Calculated properties

Formula	Symmetry	Theory	Result
hexagonal La₃RuAl₃Sn₂	P6̄2m	DFT-r2SCAN	interband contribution to ε_2 at 3 eV 20; interband contribution to ε_2 at 5 eV 8.6
tetragonal Mn₂Fe₅Al	I4/mmm	DFT-r2SCAN	interband contribution to ε_2 at 0.5 eV 58; interband contribution to ε_2 at 0.75 eV 54; interband contribution to ε_2 at 1 eV 45; interband contribution to ε_2 at 1.25 eV 41; interband contribution to ε_2 at 1.5 eV 36; interband contribution to ε_2 at 2 eV 31
monoclinic La₃Ir₂Ga₄	C2/m	DFT-r2SCAN	interband contribution to ε_2 at 0.5 eV 57; interband contribution to ε_2 at 0.75 eV 44; interband contribution to ε_2 at 1 eV 37; interband contribution to ε_2 at 1.25 eV 26; interband contribution to ε_2 at 1.5 eV 24; interband contribution to ε_2 at 2 eV 17
cubic TiMn₄Sn	F4̄3m	DFT-r2SCAN	interband contribution to ε_2 at 3 eV 16; interband contribution to ε_2 at 5 eV 8.9
rhombohedral Y₃Cu₇Al₂	R3̄m	DFT-r2SCAN	interband contribution to ε_2 at 0.5 eV 78; interband contribution to ε_2 at 0.75 eV 49; interband contribution to ε_2 at 1 eV 42; interband contribution to ε_2 at 1.25 eV 32; interband contribution to ε_2 at 1.5 eV 20; interband contribution to ε_2 at 2 eV 13
orthorhombic AuSb₂	Cmcm	r2SCAN+rVV10	interband contribution to ε_2 at 0.5 eV 156; interband contribution to ε_2 at 0.75 eV 113; interband contribution to ε_2 at 1 eV 82; interband contribution to ε_2 at 1.25 eV 57; interband contribution to ε_2 at 1.5 eV 37; interband contribution to ε_2 at 2 eV 18
monoclinic Pd₆CuAg₂	C2/m	DFT-r2SCAN	interband contribution to ε_2 at 3 eV 11; interband contribution to ε_2 at 5 eV 5.1
Sc6CrGa2	P-62m	DFT-r2SCAN	interband contribution to ε_2 at 0.5 eV 23; interband contribution to ε_2 at 0.75 eV 26; interband contribution to ε_2 at 1 eV 32; interband contribution to ε_2 at 1.25 eV 28; interband contribution to ε_2 at 1.5 eV 19; interband contribution to ε_2 at 2 eV 13